Within r2SCAN, MoNi₆Au (P4/mmm) is found to have an energy above the convex hull of 47 meV per atom, an E_coh of 4.60 eV per atom, an electronic density of states at the Fermi level N(EF) of 0.45 per eV per atom, a band value of the electronic specific heat coefficient of 8.40 mJ/(mol K²), a density of 11.28 g/cm3 and a formation enthalpy with spin-orbit coupling of 0.011 eV per atom.
Ba₂CePtO₆ (Fm3̄m) was studied in r2SCAN, where its phonon contribution to the entropy (T = 50 K) equals 26 J/(mol K), its phonon contribution to the entropy (T = 100 K) equals 82 J/(mol K), its phonon contribution to the entropy (T = 200 K) equals 182 J/(mol K), its phonon contribution to the entropy (T = 298 K) equals 259 J/(mol K), its phonon contribution to the entropy (T = 600 K) equals 416 J/(mol K) and its phonon contribution to the entropy (T = 1000 K) equals 539 J/(mol K).
Within r2SCAN, Sc₄FeIn₃ (P4/mmm) is found to have an energy above the convex hull of 42 meV per atom, an E_coh of 3.92 eV per atom, an electronic density of states at the Fermi level N(EF) of 0.55 per eV per atom, a band value of the electronic specific heat coefficient of 10.40 mJ/(mol K²) and a density of 5.77 g/cm3.
When AgCl (Fm-3m) is measured, the standard entropy is 23 cal/(mol K) (298 K, heat capacity integration). Within r2SCAN, rocksalt AgCl (Fm3̄m) is found to have a phonon contribution to the entropy (T = 50 K) of 21.0 J/(mol K), a phonon contribution to the entropy (T = 100 K) of 45.4 J/(mol K), a phonon contribution to the entropy (T = 200 K) of 76.6 J/(mol K), a phonon contribution to the entropy (T = 298 K) of 95.8 J/(mol K), a phonon contribution to the entropy (T = 600 K) of 130.2 J/(mol K) and a phonon contribution to the entropy (T = 1000 K) of 155.6 J/(mol K).
Within r2SCAN, PaSc₃Ru₃ (R3m) is found to have an energy above the convex hull of 0.0 meV per atom, an E_coh of 5.95 eV per atom, an electronic density of states at the Fermi level N(EF) of 0.41 per eV per atom, a band value of the electronic specific heat coefficient of 6.72 mJ/(mol K²), a density of 8.32 g/cm3 and a formation enthalpy with spin-orbit coupling of -0.619 eV per atom.
Within PBEsol+DMFT, Co₂PdPt₄ (I4mm) is found to have a Sommerfeld coefficient γ of 134.40 mJ/(mol K²).
Ti₂Co₂Ni₂GaAl (P4̄m2) was studied in PBEsol+DMFT, where its Sommerfeld coefficient γ equals 26.264 mJ/(mol K²).
Within PBEsol+DMFT, Sr₂RuGa (R3m) is found to have a Sommerfeld coefficient γ of 10.948 mJ/(mol K²).